DFT results

niobium gallium carbide (Nb9Ga4C8) [R-3m], He(i) by r2SCAN -> interstitial helium binding energy -1.34 eV, volume change on inserting one He atom 2.4 Å³, Δμ_tot of the cell upon incorporation of a single He atom 0.00 μB